First-principles data

Q: What does DFT (r2SCAN) give for TaZnAl in Cmcm, orthorhombic?
A: The ρ_calc is 10.14 g/cc, the energy relative to the most stable decomposition products is -50 meV atom⁻¹, the E_coh per atom is 4.68 eV atom⁻¹ and the D(E_F) is 0.18 per eV per atom.

Q: What does DFT (r2SCAN) give for La2CdO4 in Fd-3m?
A: The ρ_calc is 5.93 g/cc, the energy relative to the most stable decomposition products is 205 meV atom⁻¹ and the E_coh per atom is 5.68 eV atom⁻¹.

Task: estimate the DFT (r2SCAN) result for CuNbO3 in C2/m.
Answer: ρ_calc 4.93 g/cc, energy relative to the most stable decomposition products 32 meV atom⁻¹ and E_coh per atom 5.91 eV atom⁻¹

Task: estimate the r2SCAN+rVV10 result for B3N3I2 in Cm.
Answer: ρ_calc 3.91 g/cc and E_coh per atom 5.54 eV atom⁻¹